First-principles data

Zr3Ni4Si4 (Immm) was studied in r2SCAN, harmonic, where its highest r2SCAN phonon frequency equals 414 cm^-1, its minimum r2SCAN phonon frequency at cell-doubling zone-boundary points (negative if imaginary) equals 88 cm^-1, its edge wavenumber ratio ν$_{high}$/ν$_{low}$ for the first gap in the r2SCAN lattice vibration spectrum (1 in the absence of a gap) equals 1.03 and its volumetric lattice heat capacity C$_V$/V at 298 K from r2SCAN harmonic phonons equals 2.58 MJ/(m³·K).

Within r2SCAN, harmonic, Li$_5$Sr$_2$Mg$_2$O$_2$F$_9$ (P2$_1$/m) is found to have a highest r2SCAN phonon frequency of 730 cm^-1, a minimum r2SCAN phonon frequency at cell-doubling zone-boundary points (negative if imaginary) of 12 cm^-1, an edge wavenumber ratio ν$_{high}$/ν$_{low}$ for the first gap in the r2SCAN lattice vibration spectrum (1 in the absence of a gap) of 1 and a volumetric lattice heat capacity C$_V$/V at 298 K from r2SCAN harmonic phonons of 3.1 MJ/(m³·K).